First-principles data

formula; symmetry; case; functional; result
GaAl3P3Sb; Amm2; -; DFT (PBEsol); lowest ω_opt(Γ) (< 0 if imaginary) 49.81 cm-1
ZrMg2Ga; I4/mmm; -; r2SCAN meta-GGA; lowest ω_opt(Γ) (< 0 if imaginary) 102.4 cm-1
intermetallic CaCu4In; F-43m; uniaxial strain ε = -0.75% along [001]; PET-OMat-S (machine-learned potential); lowest ω_opt(Γ) (< 0 if imaginary) 99.34 cm-1
intermetallic HfTaNbRu3; P4mm; -; MACE-MPA-0 (machine-learned potential); lowest ω_opt(Γ) (< 0 if imaginary) 50.20 cm-1
intermetallic NbPt2; I4/mmm; -; MACE-MPA-0 (machine-learned potential); lowest ω_opt(Γ) (< 0 if imaginary) 107.7 cm-1
Pt3PdSe8 (platinum palladium selenide); R-3m; -; rVV10; lowest ω_opt(Γ) (< 0 if imaginary) 74.74 cm-1
Ni5GeSi; P4/mmm; -; DFT (PBEsol); lowest ω_opt(Γ) (< 0 if imaginary) 142.5 cm-1
InAg6Al; P-6m2; -; DFT (PBEsol); "lowest ω_opt(Γ) (< 0 if imaginary) 55.74 cm-1; basal-plane ρe-ph at 300 K 7.013 uOhm cm; phonon-limited resistivity along the c axis at 300 K 5.240 uOhm cm; electron-phonon coupling strength λ 0.329; electron mean free path λ (300 K) 16.18 nm"
geversite (PtSb2); -; -; r2SCAN meta-GGA; lowest ω_opt(Γ) (< 0 if imaginary) 79.35 cm-1
ScIn2N3 (scandium indium nitride); Immm; -; r2SCAN meta-GGA; "lowest ω_opt(Γ) (< 0 if imaginary) 132.6 cm-1; orientation-averaged phonon thermal conductivity at 300 K 13.30 W/(m·K); lattice thermal conductivity (κxx + κyy + κzz)/3 at 300 K with one isotope per element 13.31 W/(m·K)"
Sr3AsFBr2; P4/mmm; -; PET-MAD-S 1.6 (machine-learned potential); lowest ω_opt(Γ) (< 0 if imaginary) -148.8 cm-1
Ti3O (titanium oxide); Cmcm; -; HSE06 hybrid DFT; lowest ω_opt(Γ) (< 0 if imaginary) 100.2 cm-1
In3Al2PSb4; R3m; biaxially strained by +2% in the (0001) plane; GAM; lowest ω_opt(Γ) (< 0 if imaginary) 28.46 cm-1
In5AlP5As; P3m1; -; r2SCAN meta-GGA; "lowest ω_opt(Γ) (< 0 if imaginary) 34.70 cm-1; orientation-averaged phonon thermal conductivity at 300 K 24.01 W/(m·K); in-plane (⊥ c) lattice thermal conductivity at 300 K 27.98 W/(m·K); lattice thermal conductivity (κxx + κyy + κzz)/3 at 300 K with one isotope per element 24.09 W/(m·K)"
Pd5IrAg2; P2/m; -; r2SCAN meta-GGA; lowest ω_opt(Γ) (< 0 if imaginary) 61.72 cm-1
MgZrCo4; F-43m; -; PET-OMat-S (machine-learned potential); lowest ω_opt(Γ) (< 0 if imaginary) 146.7 cm-1